We ran PBEsol on moissanite-6H (SiC) and found that its lowest Γ-point phonon frequency excluding acoustic modes (imaginary reported as negative) is 139.7 cm^-1, its directionally averaged lattice thermal conductivity κL at room temperature is 363.3 W/m-K, its lattice contribution to the thermal conductivity normal to the c axis at room temperature is 413.8 W/m-K, its c-axis phonon thermal conductivity κph at room temperature is 262.2 W/m-K and its average κL at room temperature (isotopically pure) is 409.7 W/m-K. When it is measured, the thermal conductivity is 4.9 W/(cm K) (6H, 300 K), the thermal conductivity is 4.9 W/(cm K) (6H, single crystal, in the basal plane, 300 K, n-type, N impurity 1e17 per cm3, longitudinal heat flow) and the thermal conductivity is 273 W/(m K) (6H, single crystal, along c, 300 K, semi-insulating). When Si2P2O (space group Cmc21) is calculated with PET-MAD-S 1.6 (machine-learned potential), the lowest Γ-point phonon frequency excluding acoustic modes (imaginary reported as negative) is 105.3 cm^-1, the directionally averaged lattice thermal conductivity κL at room temperature is 31.94 W/m-K and the average κL at room temperature (isotopically pure) is 32.19 W/m-K. We ran PET-OMat-S+D3(BJ) (machine-learned potential) on rock salt BaS ((001) in-plane biaxial strain of +0.8%) and found that its lowest Γ-point phonon frequency excluding acoustic modes (imaginary reported as negative) is 136.5 cm^-1, its directionally averaged lattice thermal conductivity κL at room temperature is 6.310 W/m-K, its lattice contribution to the thermal conductivity normal to the c axis at room temperature is 6.056 W/m-K, its c-axis phonon thermal conductivity κph at room temperature is 6.817 W/m-K and its average κL at room temperature (isotopically pure) is 6.344 W/m-K. When Ti₂Mo₂Co₅Ni (space group P4/mmm, tetragonal) is calculated with SevenNet-0 (machine-learned potential), the lowest Γ-point phonon frequency excluding acoustic modes (imaginary reported as negative) is 60.12 cm^-1. We ran PBEsol on TaWAl₄ (space group P4/mmm, tetragonal) and found that its lowest Γ-point phonon frequency excluding acoustic modes (imaginary reported as negative) is 105.1 cm^-1. We ran PET-OMAD-S (machine-learned potential) on SrMoS₄ (space group I4₁/a, tetragonal) and found that its lowest Γ-point phonon frequency excluding acoustic modes (imaginary reported as negative) is 32.65 cm^-1. We ran SevenNet-0 (machine-learned potential) on ScAl₂N₃ (space group I4̄m2, tetragonal) and found that its lowest Γ-point phonon frequency excluding acoustic modes (imaginary reported as negative) is 208.0 cm^-1. When TaW₂Nb (space group Pmmm, orthorhombic) (constrained to the TaW₂Mo lattice) is calculated with PBEsol, the lowest Γ-point phonon frequency excluding acoustic modes (imaginary reported as negative) is 149.8 cm^-1.